Computed values

compound  space group  functional  result
hafnium titanium zirconium nitride HfTi$_{4}$ZrN$_{6}$  #123  DFT-PBEsol  volume of the conventional unit cell 122.5 Å³; number of formula units Z 1; volume per atom 10.21 Å³
potassium lithium iodide K$_{2}$Li$_{3}$I$_{5}$  #12  DFT-HSE06  volume of the conventional unit cell 705.6 Å³; number of formula units Z 2
NdRhO3  Pnma  r2SCAN+rVV10  volume of the conventional unit cell (40 atoms) 477.6 Å³
sodium beryllium carbide Na$_{2}$BeC$_{4}$  #122  DFT-PBEsol  volume of the conventional unit cell (28 atoms) 470.7 Å³
indium bromide InBr  #225  AFQMC  volume of the conventional unit cell 295.5 Å³; number of formula units Z 4
MnP-type MoAs  Pnma  DFT-r2SCAN  volume of the conventional unit cell (Z = 4) 130.1 Å³
cobalt silver tin antimonide CoAgSnSb  #31  DFT-PBE  volume of the conventional unit cell (8 atoms) 158.1 Å³
scheelite-type O$_{4}$PbW  -  PET-OMat-S (machine-learned potential)  volume of the conventional unit cell (24 atoms) 378.2 Å³
zinc manganese oxide ZnMnO$_{2}$  #26  DFT-r2SCAN  volume of the conventional unit cell (8 atoms) 99.04 Å³
strontium zirconium nitride SrZrN$_{2}$  #129  CHGNet 0.3.0+D3(BJ) (machine-learned potential)  volume of the conventional unit cell (Z = 2) 135.0 Å³; volume per atom 16.87 Å³
Ag2HgGeSOTe2  P1  DFT-PBEsol  volume of the conventional unit cell 184.8 Å³; number of formula units Z 1
ScAlN2  R-3m  PET-MAD-S 1.6+D3(BJ) (machine-learned potential)  volume of the conventional unit cell (hexagonal axes) 115.5 Å³; number of atoms in the cell 12